First-principles data

r2SCAN run on A7 P (R-3m) finished: superconducting gap = 0.14 meV, gap spread = 120 %, London penetration depth = 75 nm, coherence length = 690 nm, Sommerfeld coefficient with phonon enhancement = 0.48 mJ/(K² mol of formula units), states of both spins at Fermi level = 0.14 per eV per atom
r2SCAN with HSE06 band edges run on Sr2CaWO6 (P21/c), Pm on Ca's site (remark: further charges may be stable) finished: unpaired electrons outside 4f shells (charge +1) = 0.00, unpaired electrons outside 4f shells (charge 0) = 1